Simulation summary

According to DFT-r2SCAN, Sc<sub>3</sub>Rh<sub>4</sub>P<sub>4</sub> (space group No. 71) has an absorption of a small sphere in water (400 to 700 nm) of 11 μm²/μm³ and an absorption of a small sphere in water (700 to 1350 nm) of 5.5 μm²/μm³. At the r2SCAN+rVV10 level, In2SbAs (space group I-42d) shows a mean phonon frequency (In) of 117 cm-1, a mean phonon frequency (Sb) of 125 cm-1 and a mean phonon frequency (As) of 169 cm-1. At the r2SCAN+rVV10 level, Ga<sub>2</sub>Te<sub>2</sub>S (space group No. 44) shows an energy above hull of 35 meV/atom, a cohesive energy of 3.33 eV/atom, a density of 5.01 g/cm³ and a formation energy with spin-orbit coupling of -0.495 eV/atom. According to r2SCAN+rVV10, Ti4MnCu3 (space group P4/mmm) (remark: doubtful: it includes the strain energy of another functional's geometry) has a formation energy of -0.1 eV per atom. According to DFT-r2SCAN, Cu2CdSiTeS3 (space group Cm) has a bulk modulus of 71 GPa. At the DFT-r2SCAN level, amorphous Y1O0.91N0.39 on GaN (remark: a learned potential made the glass) shows an insulator density of 4.781 g/cm³ and an insulator's optical permittivity of 4.551. According to r2SCAN+SOC, Ag<sub>2</sub>HgSnS<sub>4</sub> (space group No. 121) (+1% strain along [001], no Poisson relaxation) has a theoretical band gap of 0.3 eV. When unstrained Ag2HgSnS4 (orthorhombic) is measured, the band gap is 1.45 eV (77 K). At the DFT-r2SCAN level, Y4GaPS2 (space group P2/m) shows a formation energy of -1.8 eV per atom. According to PBEsol with spin–orbit coupling, ThGeSe (space group I4/mmm) has a phonon-limited resistivity at 300 K of 35 μΩ cm. At the DFT-HSE06 level, AgVO(AsO<sub>4</sub>) (space group No. 14) shows a theoretical least direct gap of 2.92 eV. According to DFT-r2SCAN, the (150) facet of Hf<sub>2</sub>CuSi<sub>4</sub> (space group No. 63) has a surface energy of 1.9 J/m². At the r2SCAN+rVV10 level, Zr<sub>2</sub>TiS<sub>6</sub> (space group No. 12) shows an exfoliation energy of 18.7 meV/Å², an exfoliation energy of 70 meV/atom, an exfoliation energy from a better stacking of 18.9 meV/Å² and a layer ionisation energy of 6.57 eV. At the DFT-r2SCAN level, Fe7Ga (space group I4/mmm) shows a shear modulus of 61 GPa. According to DFT-r2SCAN, Sr6Sc2Al4O15 (space group C2) has an electron density of states mass of 0.54 m_e, an effective density of conduction states at 300 K of 1e+19 per cm³, a distance to the next conduction band of 0.51 eV, a hole mass of 7.2 m_e, a hole density of states mass of 11 m_e and an effective density of valence states at 300 K of 8.7e+20 per cm³. At the DFT-r2SCAN level, Cs<sub>4</sub>PaO<sub>2</sub>(CO<sub>3</sub>)<sub>3</sub> (space group No. 15) shows a rms displacement at 298 K (C, a) of 0.151 Å, a rms displacement at 298 K (C, b) of 0.123 Å, a rms displacement at 298 K (C, c) of 0.130 Å, a rms displacement at 298 K (O, a) of 0.186 Å, a rms displacement at 298 K (O, b) of 0.147 Å and a rms displacement at 298 K (O, c) of 0.158 Å. At the GW (G0W0@HSE06) level, NaHS (space group No. 26) shows a reflectance at 589 nm of 5.086 %, a refractive index at 589 nm of 1.582, an extinction coefficient at 589 nm of 0.000, a refractive index at 193 nm of 1.908 and an extinction coefficient at 193 nm of 0.138.